{"compound": "B₂Ta₂W", "space_group": "P4/mbm", "method": "PET-OMAD", "MLIP-predicted thermal pressure coefficient αK_T at 300 K [MPa/K]": 4.67}
{"compound": "NaO₆ScSi₂ pyroxene", "method": "PET-OMAD", "MLIP-predicted thermal pressure coefficient αK_T at 300 K [MPa/K]": 1.87}
{"compound": "Hf₂N", "space_group": "P3̄m1", "method": "PET-OMAD", "MLIP-predicted thermal pressure coefficient αK_T at 300 K [MPa/K]": 3.52}
{"compound": "AlGeSiTh", "space_group": "Cmcm", "method": "PET-OMat", "MLIP-predicted thermal pressure coefficient αK_T at 300 K [MPa/K]": 2.54}
{"compound": "HgNaSb", "space_group": "F4̄3m", "method": "PET-OMAD", "MLIP-predicted thermal pressure coefficient αK_T at 300 K [MPa/K]": 2.80}
{"compound": "GeNbPt", "space_group": "Pnma", "method": "PET-OMAD", "MLIP-predicted thermal pressure coefficient αK_T at 300 K [MPa/K]": 6.20}
{"compound": "InKTe₂", "space_group": "I4/mcm", "method": "PET-OMAD", "MLIP-predicted thermal pressure coefficient αK_T at 300 K [MPa/K]": 1.04}